Simulation summary

We ran r2SCAN on a SrPdGa₃(111) slab [Cmcm] and found that its surface energy σ is 1.03 J/m2.
When BaPdInSi2 [I4mm] is calculated with r2SCAN, the electric field gradient (EFG) V_zz at barium nuclei is 1.28 ×10²¹ V/m², the η of the EFG at Ba is 0.00, the abs(C_Q) for Ba is 7.29 MHz, the position of the highest-frequency peak in the barium NQR spectrum is 3.64 MHz, the electric field gradient (EFG) V_zz at indium nuclei is -7.44 ×10²¹ V/m² and the η of the EFG at In is 0.00.
When Sr₆TiO₈ [Fm-3m] is calculated with r2SCAN, the one-dimensional rms displacement of Sr atoms at 0 K is 0.040 Å, the one-dimensional rms displacement of Ti atoms at 0 K is 0.040 Å and the one-dimensional rms displacement of O atoms at 0 K is 0.058 Å.
We ran r2SCAN on TiIrPtZn [I-4m2] and found that its E_f is -0.85 eV/atom.
We ran r2SCAN on Ba₄Rh₂In₃ [C2/m] and found that its In 5p PDOS per atom integrated over occupied states is 2.5 and its occupied In 5p band centre relative to E_F is -1.82 eV.
We ran r2SCAN on Zr₄CSb₂P [P-3m1] and found that its ε_2 at 0.5 eV excluding the intraband (Drude) term is 48, its ε_2 at 0.75 eV excluding the intraband (Drude) term is 30, its ε_2 at 1 eV excluding the intraband (Drude) term is 28, its ε_2 at 1.25 eV excluding the intraband (Drude) term is 28, its ε_2 at 1.5 eV excluding the intraband (Drude) term is 24 and its ε_2 at 2 eV excluding the intraband (Drude) term is 18.
We ran r2SCAN on Fe₅Co [C2/m] and found that its shear modulus is 88.2 GPa, its Young's modulus E is 228 GPa, its Poisson ratio is 0.29, its calculated density is 8.10 g/cc and its universal anisotropy factor A_U is 0.95.
When Sc3Pd5Zn [P63/mcm] is calculated with r2SCAN, the Fermi-level density of states is 0.48 per eV per atom.
When TiVO₄ [I4₁md] is calculated with r2SCAN+U, the E_hull is 21 meV/atom and the calculated density is 4.45 g/cc.
We ran r2SCAN+U on NiRhO₄ [Cmmm] and found that its average Bader volume per Ni atom is 7.5 Å3, its average Bader volume per Rh atom is 10.0 Å3 and its average Bader volume per O atom is 10.4 Å3.
We ran LDA on ZnCdAt₄ [P222₁] (+5.4% shear strain between [010] and [001]) (remark: doubtful: it relaxed to a cell whose proportions differ from the given one's by over 8%) and found that its E_strain is 3.969 meV/atom and its σ_shear is 0.607 GPa.
When SrCa₈Sb₆ [R-3] is calculated with r2SCAN+rVV10, the abs(C_Q) for Sb is 34.9 MHz and the position of the highest-frequency peak in the antimony NQR spectrum is 9.45 MHz.
When Zr₁₂Al₃Sb [Pmmm] is calculated with r2SCAN, the volume magnetization μ_0M is 0.084 T and the DOS spin polarization at E_F is 15 %.
We ran HSE06 on Cs₃V₁₃O₂₈F₁₂ [I-43m] and found that its theoretical smallest direct band-gap energy E_g,dir is 3.83 eV.
We ran HSE06 on CsWBr₆ [C2/c] and found that its theoretical smallest direct band-gap energy E_g,dir is 1.16 eV.
We ran r2SCAN on garnet-type Mg₃Al₂Ge₃O₁₂ and found that its magnetic moment per atom is 0.00 μB/atom.